DFT results

| formula | symmetry | method | remark | net magnetic moment [μB/formula unit] |
|---|---|---|---|---|
| RuZrSr3O7 | I4mm, no. 107 | r2SCAN meta-GGA | another spin order may be lower | 2.15 |
| Na5Mn3P4 | P-42m | r2SCAN meta-GGA | - | 4.00 |
| GaKH4P4O14 | P-1, no. 2 | r2SCAN+rVV10 | - | 0.00 |
| SiAs4Te7 | P-3m1, no. 164 | r2SCAN+D4 | - | 0.00 |